Calculated properties

strontium bromide (C2/m)
functional: r2SCAN
unit cell volume (18 atoms): 642.4 Å³
volume per atom: 35.69 Å³

TlCdRhCl₆ (P312)
functional: PET-OMAD-S (machine-learned potential)
unit cell volume (9 atoms): 246.8 Å³